Simulation summary

[r2SCAN meta-GGA] Sc3MnCo4 [Im-3m]: energy of formation = -0.2 eV per atom
[optB88-vdW] LaAgSb2 [P4/nmm]: energy of formation = -0.7 eV per atom
[DFT (PBE)] PbMgSiO4 [P1]: energy of formation = -2.3 eV per atom
[r2SCAN meta-GGA] CsSn(CO3)F [P-6m2]: energy of formation = -1.8 eV per atom
[r2SCAN meta-GGA] GaPd3 [I4/mmm, tetragonal]: energy of formation = -0.5 eV per atom
[DFT (PBE)] AgCoCuMo [F-43m, cubic] (remark: doubtful: it includes the strain energy of another functional's geometry): energy of formation = 0.4 eV per atom
[PBE0] KMg(CO3)(HCO3)·H2O [P21/c, monoclinic]: energy of formation = -1.6 eV per atom
[DFT (PBEsol)] CN3Ti4 [Pm-3m, cubic]: energy of formation = -1.7 eV per atom